{"compound": "K2N3", "space_group": "Fdd2", "method": "r2SCAN+rVV10", "sunlight absorbed by an opaque piece [%]": 57, "daylight through a 10 nm film [%]": 85, "width of hyperbolic range [eV]": 1.71, "mean interband ε2 from 800 to 2500 nm": 0.16}
{"compound": "Sn3SeS3", "space_group": "P21/m", "method": "r2SCAN+rVV10", "sunlight absorbed by an opaque piece [%]": 66, "daylight through a 10 nm film [%]": 42, "width of hyperbolic range [eV]": 0.00, "mean interband ε2 from 800 to 2500 nm": 2.3}
{"compound": "AgAsSeS", "space_group": "Pm", "method": "r2SCAN meta-GGA", "sunlight absorbed by an opaque piece [%]": 60, "daylight through a 10 nm film [%]": 36, "width of hyperbolic range [eV]": 0.00, "mean interband ε2 from 800 to 2500 nm": 11}
{"compound": "Pb2Bi2Te5", "space_group": "P-3m1", "method": "r2SCAN+rVV10", "sunlight absorbed by an opaque piece [%]": 43, "daylight through a 10 nm film [%]": 12, "width of hyperbolic range [eV]": 0.00, "mean interband ε2 from 800 to 2500 nm": 23}
{"compound": "CeCo2P2", "space_group": "I4/mmm", "method": "r2SCAN meta-GGA", "sunlight absorbed by an opaque piece [%]": 46, "daylight through a 10 nm film [%]": 21, "width of hyperbolic range [eV]": 0.00, "mean interband ε2 from 800 to 2500 nm": 33}